DFT results

cobalt iridium sulfide CoIr₂S₄ (space group Fd3̄m, no. 227), double counting: following, kelvin: 600 | PBEsol+DMFT at 600 K | magnetic-ion contribution to the states at the poorer edge of that gap: 25 %
barium manganese rhodium oxide Ba₂MnRhO₆ (space group C2/m, no. 12), double counting: following, kelvin: 600 | PBEsol+DMFT at 600 K | magnetic-ion contribution to the states at the poorer edge of that gap: 0.0 %
manganese vanadium selenide MnVSe₂ (space group P4/mmm, no. 123), double counting: following, kelvin: 600 | PBEsol+DMFT at 600 K | magnetic-ion contribution to the states at the poorer edge of that gap: 31 %
La2V2O3S2 (space group I4/mmm), double counting: following, kelvin: 600 | PBEsol+DMFT at 600 K | magnetic-ion contribution to the states at the poorer edge of that gap: 79 %